Calculated properties

orthorhombic GaGd4S9Sb [No. 41] by r²SCAN → hole mass (along a) 2.2 m_e, hole mass (along b) 3.0 m_e, hole mass (along c) 8.2 m_e